Simulation summary

At the r2SCAN level, rubidium metasilicate in P6<sub>3</sub>/m shows a net magnetic moment of 0.00 μB/formula unit.